{"compound": "trigonal CoFe₂Ti₃", "space_group": "P-3m1, No. 164", "method": "DFT (r2SCAN)", "nearest neighbours (Ti–Fe) [Å]": 2.55, "nearest neighbours (Ti–Co) [Å]": 2.58}
{"compound": "tetragonal ZnPd₃La₂Ge₄", "space_group": "P-4m2, No. 115", "method": "DFT (r2SCAN)", "nearest neighbours (Pd–Ge) [Å]": 2.50, "nearest neighbours (Zn–Ge) [Å]": 2.58, "nearest neighbours (La–Ge) [Å]": 3.30}
{"compound": "rhombohedral RuLa₂Ca", "space_group": "R3m, No. 160", "method": "DFT (r2SCAN)", "nearest neighbours (La–Ru) [Å]": 2.81, "nearest neighbours (Ca–La) [Å]": 4.07}
{"compound": "monoclinic AuLa₄SeS₂", "space_group": "P2/m, No. 10", "method": "r²SCAN+rVV10", "nearest neighbours (La–S) [Å]": 2.94, "nearest neighbours (La–Au) [Å]": 3.04, "nearest neighbours (La–Se) [Å]": 3.05}
{"compound": "monoclinic SnCu₂Pd₈", "space_group": "C2/m, No. 12", "method": "DFT (r2SCAN)", "nearest neighbours (Pd–Cu) [Å]": 2.62, "nearest neighbours (Pd–Sn) [Å]": 2.72}
{"compound": "orthorhombic titanium trifluoride", "space_group": "Cmmm, No. 65", "method": "r²SCAN+U", "nearest neighbours (Ti–F) [Å]": 1.97}
{"compound": "tetragonal Au₅Sb₃", "space_group": "P4/mmm, No. 123", "method": "DFT (r2SCAN)", "nearest neighbours (Au–Sb) [Å]": 2.74, "nearest neighbours (Au–Au) [Å]": 2.96}
{"compound": "orthorhombic Sn₈AlCa₄", "space_group": "Pmm2, No. 25", "method": "DFT (r2SCAN)", "nearest neighbours (Al–Sn) [Å]": 2.63, "nearest neighbours (Sn–Sn) [Å]": 2.92, "nearest neighbours (Ca–Sn) [Å]": 3.22}